First-principles data

- B2 CoAl [Pm-3m, No. 221]: MACE-MPA-0 (machine-learned potential) conventional cell volume 23.16 Å³, number of formula units Z 1
- Au2 Bi1 Na4 P1 [Amm2, No. 38]: TPSS conventional cell volume 395.2 Å³, number of formula units Z 2, volume per atom 24.70 Å³
- Al1 Co8 Ta3 [P3m1, No. 156]: r²SCAN conventional cell volume 151.6 Å³, number of formula units Z 1
- tetragonal KHF2: r²SCAN conventional cell volume 210.8 Å³, number of atoms in the cell 16, volume per atom 13.18 Å³
- Mg2 Si1 [Fm-3m, No. 225]: SCAN conventional cell volume (12 atoms) 251.5 Å³
- CoCu3Al5 [P2/m]: PBEsol conventional cell volume 136.4 Å³, number of formula units Z 1
- Cd2 I1 P3 [C2/c, No. 15]: r²SCAN conventional cell volume 582.0 Å³, number of atoms in the cell 24, volume per atom 24.25 Å³
- Ga1 Si2 Te1 [P-3m1, No. 164]: PBE conventional cell volume (Z = 2) 215.7 Å³
- RuIr2NiSi8 [Cmmm]: PET-OMat-S (machine-learned potential) conventional cell volume (Z = 2) 360.1 Å³
- Ir1 Pd1 V2 [P4/mmm, No. 123]: r²SCAN conventional cell volume (4 atoms) 55.84 Å³, volume per atom 13.96 Å³
- NaBiSe2 [P4/mmm]: PBE conventional cell volume (4 atoms) 105.8 Å³, volume per atom 26.46 Å³
- Al2 O7 Si1 Sr2 [P21, No. 4]: HSE06 conventional cell volume (Z = 2) 324.7 Å³, volume per atom 13.53 Å³
- CuNb2Te4 [Pm]: r²SCAN+rVV10 conventional cell volume 171.3 Å³, number of atoms in the cell 7
- Ca1 Si2 Sr4 [Pbam, No. 55]: r²SCAN conventional cell volume 493.1 Å³, number of atoms in the cell 14
- Ga1 In1 N2 [P3m1, No. 156]: GFN1-xTB (tight binding) conventional cell volume 59.93 Å³, number of atoms in the cell 4, volume per atom 14.98 Å³
- Pd1 Sn3 [Cmce, No. 64]: PBEsol conventional cell volume (Z = 8) 714.3 Å³
- In3 O6 Sc1 [R3, No. 146]: MACE-MPA-0+D3(BJ) (machine-learned potential) conventional cell volume (hexagonal axes, 30 atoms) 381.0 Å³
- CoSbO4 [P-421m]: r²SCAN+U conventional cell volume 129.6 Å³, number of atoms in the cell 12, volume per atom 10.80 Å³
- F1 O2 Rb1 Te1 [P21/m, No. 11]: r²SCAN conventional cell volume (Z = 2) 216.9 Å³, volume per atom 21.69 Å³
- TiSi [P4/mmm]: PBEsol conventional cell volume (Z = 3) 89.63 Å³
- F2 O2 Pt1 Sr2 [I4/mmm, No. 139]: r²SCAN conventional cell volume (14 atoms) 212.1 Å³
- Heusler MnCo2Si: r²SCAN conventional cell volume 174.2 Å³, number of atoms in the cell 16
- spinel LiMn2O4: PBEsol conventional cell volume (Z = 8) 522.4 Å³
- Al3 As4 In1 [Pm, No. 6]: r²SCAN conventional cell volume (8 atoms) 193.1 Å³
- CdHgSe2 [R3m]: PBEsol conventional cell volume (hexagonal axes) 683.6 Å³, number of formula units Z 6
- Al1 N3 Sc2 [Pmmm, No. 47]: PBEsol conventional cell volume 124.2 Å³, number of formula units Z 2, volume per atom 10.35 Å³
- In2SnTe [Pmn21]: r²SCAN conventional cell volume (8 atoms) 293.8 Å³, volume per atom 36.73 Å³
- La2ScNi9 [R-3m]: r²SCAN conventional cell volume (hexagonal axes) 515.9 Å³, number of formula units Z 3, volume per atom 14.33 Å³
- Hf1 O4 Zr1 [P21/c, No. 14]: LDA conventional cell volume (12 atoms) 147.2 Å³
- TaTi4C5 [I4/mmm]: PET-MAD-S 1.6 (machine-learned potential) conventional cell volume 208.4 Å³, number of formula units Z 2
- Al1 Co2 W3 [P4/mmm, No. 123]: r²SCAN conventional cell volume 163.4 Å³, number of atoms in the cell 12
- Na2InUTe4 [P2/m]: r²SCAN+rVV10 conventional cell volume 251.0 Å³, number of formula units Z 1